Crystal & Symmetry & Method & Result \\
\hline
orthorhombic SrAg$_{2}$InGa & #44 & DFT-r2SCAN & electrons per atom (filled shells, Ag 4d) 9.8; band centre from the Fermi level (filled shells, Ag 4d) -5.06 eV; electrons per atom (filled shells, In 5s) 1.3; band centre from the Fermi level (filled shells, In 5s) -5.65 eV; electrons per atom (filled shells, In 5p) 2.6; band centre from the Fermi level (filled shells, In 5p) -2.59 eV \\
tetragonal Ti$_{2}$MnIr$_{2}$AgAl$_{2}$ & #115 & DFT-r2SCAN & electrons per atom (filled shells, Ti 3d) 2.9; band centre from the Fermi level (filled shells, Ti 3d) -2.63 eV; electrons per atom (filled shells, Mn 3d) 6.1; band centre from the Fermi level (filled shells, Mn 3d) -1.41 eV; electrons per atom (filled shells, Ir 5d) 8.1; band centre from the Fermi level (filled shells, Ir 5d) -3.54 eV \\